Simulation summary

We ran r2SCAN on Ti2ZnC (space group R-3m) and found that its states at the Fermi level per eV per atom of its element (Ti 3d) is 0.75, its states at the Fermi level per eV per atom of its element (Zn 3d) is 0.008 and its states at the Fermi level per eV per atom of its element (C 2p) is 0.10.

We ran MACE-MPA-0 (machine-learned potential) on Br3 K1 Pb1 (space group R-3c) and found that its formation energy is -1.41 eV/atom.

When Mn1 Na1 O4 V1 (space group Pnma) is calculated with r²SCAN+U, the mean phonon frequency (Na) is 186 cm-1, the mean phonon frequency (Mn) is 172 cm-1, the mean phonon frequency (V) is 418 cm-1 and the mean phonon frequency (O) is 415 cm-1.

When La2B2C3 (space group C2/m) is calculated with r2SCAN, the energy above hull is 59 meV/atom, the cohesive energy is 6.57 eV/atom and the density is 4.88 g/cm³.

We ran r2SCAN on Al1 Li1 O2 (space group I-42d) and found that its magnetic moment is 0.00 μB/atom.

When Sc incorporated on the Mg sublattice in rutile MgF2 (space group P42/mnm) is calculated with HSE06, the emission width at 300 K (hole capture at charge 0) is 0.83 eV.

When As1 Lu1 O4 (space group I41/amd) (T = 300 K) is calculated with r2SCAN, the frequency below which heat is carried (50%) is 65 cm-1 and the frequency below which heat is carried (90%) is 156 cm-1.

When Bi1 Ru1 Y4 (space group C2/c) is calculated with r2SCAN, the net spin moment (with spin-orbit coupling) is 0.39 μB per formula unit.

When the interface between Ca (111) and rock salt-structured CaO (001) is calculated with r²SCAN+rVV10, the spacing is 2.76 Å.

We ran r2SCAN on Ce2 N2 Pb2 Se3 (space group R-3m) and found that its magnetic moment is 0.00 μB/atom.

When Cs5LiFe2F12 (space group R-3m) is calculated with r²SCAN+U, the energy above hull is 0.0 meV/atom and the density is 4.24 g/cm³.

When Au2 Ba1 O8 Sr4 (space group I4/mmm) is calculated with HSE06, the theoretical band gap is 3.02 eV.

We ran DD-PBE0 on Ag3 F7 Sn1 (space group Cm) (at p = 8 GPa) and found that its theoretical band gap is 3.73 eV.

We ran r²SCAN+rVV10 on La6 P2 S3 Sb1 (space group C2/m) and found that its interband ε2 (3 eV) is 5.7 and its interband ε2 (5 eV) is 6.7.

When Co1 Rh4 Y5 (space group P4/mmm) is calculated with r2SCAN, the magnetic moment is 0.06 μB/atom.

We ran r2SCAN on La3 Mg7 Sn4 (space group C2/m) and found that its electrons per atom (filled shells, La 5d) is 2.5, its band centre from the Fermi level (filled shells, La 5d) is -1.93 eV, its electrons per atom (filled shells, La 4f) is 0.1, its band centre from the Fermi level (filled shells, La 4f) is -1.45 eV, its electrons per atom (filled shells, Sn 5s) is 1.6 and its band centre from the Fermi level (filled shells, Sn 5s) is -7.85 eV.